Calculations on Mg1 Sc1 Zr1 [P4/nmm, no. 129] with r²SCAN yield a hyperbolic bandwidth of 0.00 eV and a mean imaginary part of the interband dielectric function from 800 to 2500 nm of 51.
Calculations on Ir1 Pd1 Te4 [P2/m, no. 10] with r2SCAN+rVV10 yield a hyperbolic bandwidth of 0.00 eV and a mean imaginary part of the interband dielectric function from 800 to 2500 nm of 34.
Calculations on Al1 Cu1 La1 [P-62m, no. 189] with r²SCAN yield a hyperbolic bandwidth of 0.00 eV and a mean imaginary part of the interband dielectric function from 800 to 2500 nm of 44.
Calculations on Ir1 Li2 Mg2 Ni1 Sn2 [P-4m2, no. 115] with r²SCAN yield a hyperbolic bandwidth of 0.00 eV and a mean imaginary part of the interband dielectric function from 800 to 2500 nm of 16.
Calculations on Mg2Rh9Ir [P4/mmm] with r²SCAN yield a hyperbolic bandwidth of 0.00 eV and a mean imaginary part of the interband dielectric function from 800 to 2500 nm of 90.
With r²SCAN, we obtain for Au2 Ga1 La1 [P6_3/mmc, no. 194] a hyperbolic bandwidth of 0.00 eV and a mean imaginary part of the interband dielectric function from 800 to 2500 nm of 31.
Calculations on Au1 La2 Pd1 [Pmc2_1, no. 26] with r²SCAN yield a hyperbolic bandwidth of 0.00 eV and a mean imaginary part of the interband dielectric function from 800 to 2500 nm of 38.
With r²SCAN, we obtain for Ag10 Ga1 In6 [P-31m, no. 162] a hyperbolic bandwidth of 0.00 eV and a mean imaginary part of the interband dielectric function from 800 to 2500 nm of 54.
Calculations on Cu2 Ga2 La1 Pt1 [Cmmm, no. 65] with r²SCAN yield a hyperbolic bandwidth of 0.00 eV and a mean imaginary part of the interband dielectric function from 800 to 2500 nm of 31.
With r²SCAN, we obtain for In1 Pd1 Zn2 [Cmcm, no. 63] a hyperbolic bandwidth of 0.00 eV and a mean imaginary part of the interband dielectric function from 800 to 2500 nm of 39.
Calculations on ordered Mg0.625Zn0.375 [I4/mmm, no. 139] with r²SCAN yield a hyperbolic bandwidth of 0.00 eV and a mean imaginary part of the interband dielectric function from 800 to 2500 nm of 59.
Calculations on Ba1 Cu6 Ge2 [P4/mmm, no. 123] with r²SCAN yield a hyperbolic bandwidth of 0.00 eV and a mean imaginary part of the interband dielectric function from 800 to 2500 nm of 29.
Calculations on Y2PtIn8 [P4/mmm] with r²SCAN yield a hyperbolic bandwidth of 0.00 eV and a mean imaginary part of the interband dielectric function from 800 to 2500 nm of 42.
With r²SCAN, we obtain for Au1 Pd2 Sr1 [R-3m, no. 166] a hyperbolic bandwidth of 0.00 eV and a mean imaginary part of the interband dielectric function from 800 to 2500 nm of 28.
Calculations on Ca3 Zn2 [P4_2/mnm, no. 136] with r²SCAN yield a hyperbolic bandwidth of 0.00 eV and a mean imaginary part of the interband dielectric function from 800 to 2500 nm of 51.
With r²SCAN, we obtain for As2 La1 Pd4 [Cmmm, no. 65] a hyperbolic bandwidth of 0.00 eV and a mean imaginary part of the interband dielectric function from 800 to 2500 nm of 27.
Calculations on Cu2 In3 Mg4 [C2/m, no. 12] with r²SCAN yield a hyperbolic bandwidth of 0.00 eV and a mean imaginary part of the interband dielectric function from 800 to 2500 nm of 49.
With r²SCAN, we obtain for CaPt2As2 [P4/nmm] a hyperbolic bandwidth of 0.00 eV and a mean imaginary part of the interband dielectric function from 800 to 2500 nm of 33.
With r²SCAN, we obtain for Bi1 In2 Zn2 [P4/mbm, no. 127] a hyperbolic bandwidth of 0.00 eV and a mean imaginary part of the interband dielectric function from 800 to 2500 nm of 92.
Calculations on Ba1 In9 Pd2 [P6/mmm, no. 191] with r²SCAN yield a hyperbolic bandwidth of 0.00 eV and a mean imaginary part of the interband dielectric function from 800 to 2500 nm of 64.
Calculations on S1 Se2 Y4 Zn1 [P2/m, no. 10] with r²SCAN yield a hyperbolic bandwidth of 0.00 eV and a mean imaginary part of the interband dielectric function from 800 to 2500 nm of 23.
With r²SCAN, we obtain for Ca3 Ir4 Mg7 [C2/m, no. 12] a hyperbolic bandwidth of 0.00 eV and a mean imaginary part of the interband dielectric function from 800 to 2500 nm of 41.
With r²SCAN, we obtain for Ni3As2Se2 [C2/m] a hyperbolic bandwidth of 0.00 eV and a mean imaginary part of the interband dielectric function from 800 to 2500 nm of 47.
Calculations on RuRh2Pd2 [P-3m1] with r²SCAN yield a hyperbolic bandwidth of 0.00 eV and a mean imaginary part of the interband dielectric function from 800 to 2500 nm of 100.